Calculated properties

SnNiRhMn in No. 216 / DFT-r2SCAN / magnetic moment per formula unit: 4.95 μB
Ti₂PdMnO₆ in No. 146 / DFT-r2SCAN (remark: another spin order may be lower) / magnetic moment per formula unit: 3.0 μB
Chevrel Mo₆LiSe₈ / DFT-r2SCAN (remark: the magnetic order is undecided) / magnetic moment per formula unit: 0.53 μB
Pd2Al in Pnma / DFT-r2SCAN / magnetic moment per formula unit: 0.00 μB
β-AgI in P63mc / DFT-r2SCAN / magnetic moment per formula unit: 0.00 μB
Nb₃C in No. 59 / DFT-r2SCAN / magnetic moment per formula unit: 0.00 μB
Na2YUTe4 in P2/m / r²SCAN+rVV10 / magnetic moment per formula unit: 3.00 μB
Ir₂ScCa₂ in No. 71 / DFT-r2SCAN / magnetic moment per formula unit: 0.00 μB
VSeCl in No. 12 / rVV10+SOC / magnetic moment per formula unit: 0.40 μB
Co₂FeRh₆Ti₃ in No. 12 / GAM (remark: not the ground state; doubtful: it relaxed to a cell whose proportions differ from the given one's by over 8%) / magnetic moment per formula unit: 8.75 μB
delafossite YCuO2 in R-3m / DFT-r2SCAN / magnetic moment per formula unit: 0.00 μB
BiNOF₆ in No. 2 / r²SCAN+rVV10 / magnetic moment per formula unit: 0.00 μB
CuTi4AlSe8 in F-43m / DFT (LDA) (remark: another spin order may be lower) / magnetic moment per formula unit: 1.38 μB
Ti3Zn3O in Fd-3m / r²SCAN+rVV10 / magnetic moment per formula unit: 0.00 μB
Zr3Al3Si4 in Cmmm / DFT-r2SCAN / magnetic moment per formula unit: 0.00 μB
Hf2TcPd in Fm-3m / r²SCAN+rVV10 / magnetic moment per formula unit: 0.00 μB
MnFeNi2 in Pmmm / RPBE (remark: another spin order may be lower) / magnetic moment per formula unit: 7.57 μB
HfV2O6 in C2/m / DFT-PBEsol (remark: other calculations of this phase find no net moment) / magnetic moment per formula unit: 2.00 μB
Np₂CrCs₂S₆ in No. 12 / r²SCAN+rVV10 / magnetic moment per formula unit: 10.00 μB
IrRuSb₄C₆O₆F₂₆ in No. 1 / r²SCAN+rVV10 (remark: the magnetic order is undecided) / magnetic moment per formula unit: 1.00 μB
Ni3Co3Se8 in R-3m / DFT-r2SCAN / magnetic moment per formula unit: 0.00 μB
PdCoMn₄V₆ in No. 139 / rMS-RPBEl (remark: doubtful; another spin order may be lower) / magnetic moment per formula unit: 1.50 μB
β-HgCu₂I₄ / DFT-r2SCAN / magnetic moment per formula unit: 0.00 μB
Ni₂ScHo₂ in No. 148 / DFT-r2SCAN (remark: 4f moments left out) / magnetic moment per formula unit: 0.00 μB
CoFeSn₂Zr₂ in No. 90 / DFT-r2SCAN (remark: another spin order may be lower) / magnetic moment per formula unit: 3.07 μB
Pa₂Ba₂O₇ in No. 166 / DFT-r2SCAN / magnetic moment per formula unit: 0.00 μB
CuCoTi₂ in No. 129 / DFT-PBE (remark: another spin order may be lower) / magnetic moment per formula unit: 1.07 μB
CsCuF4 in I4/mcm / r²SCAN+U / magnetic moment per formula unit: 0.00 μB
Ni₇Zr₂ in No. 12 / DFT-r2SCAN / magnetic moment per formula unit: 0.00 μB
SnAl₂La₅ in No. 140 / DFT-r2SCAN / magnetic moment per formula unit: 0.15 μB
BeNaN in No. 194 / DFT-r2SCAN / magnetic moment per formula unit: 0.00 μB
NiSn₂F₆ in No. 147 / r²SCAN+rVV10 (remark: other calculations of this phase find no net moment) / magnetic moment per formula unit: 2.00 μB